First-principles data

RhCu3Al4 [P4/mmm] by DFT-r2SCAN -> stiffness coefficient c11 187 GPa, stiffness coefficient c12 139 GPa, stiffness coefficient c13 132 GPa, stiffness coefficient c33 180 GPa, stiffness coefficient c44 103 GPa, stiffness coefficient c66 92.6 GPa